Simulation summary

According to DFT-PBEsol, Sr2SnTe3 (C2/m) (remark: doubtful) has an average high-frequency dielectric constant of 9.527 and a direction-averaged n(0) of 3.087.
At the DFT-PBEsol level, Cs2PbZn2O4 (C2/m) shows an average high-frequency dielectric constant of 4.908 and a direction-averaged n(0) of 2.216.
At the DFT-PBEsol level, AgZnAsSe4 (I-4) (remark: doubtful) shows an average high-frequency dielectric constant of 13.73 and a direction-averaged n(0) of 3.705.
According to DFT-PBEsol, NaCd2GaO4 (I-42m) (remark: doubtful) has an average high-frequency dielectric constant of 4.666 and a direction-averaged n(0) of 2.160.